Pt4BaAs6 (space group C2/c, #15), valence-band holes / r2SCAN + spin-orbit coupling (remark: The undoped crystal's own electrons and holes change the coefficient by 10 μV/K or more up to 10¹⁸ per cm³ at 600 K and up to 10¹⁹ at 900 K, and the second set's often at heavier doping and lower temperature too. Those values, of which some even have their sign reversed, hang on the gap, and on giving electrons and holes the same relaxation time. r2SCAN usually makes a gap too narrow. HSE06 gives these bands a gap of 0.64 eV) / thermoelectric power at room temperature and a carrier density of 1e+18 cm⁻³: 469 uV/K / thermoelectric power at room temperature and a carrier density of 1e+19 cm⁻³: 280 uV/K / thermoelectric power at room temperature and a carrier density of 1e+20 cm⁻³: 139 uV/K / thermoelectric power at room temperature and a carrier density of 1e+21 cm⁻³: 37 uV/K
PdZr2Sb3 (space group P-4m2, #115) / LDA / mean atomic volume: 21.4 A^3/atom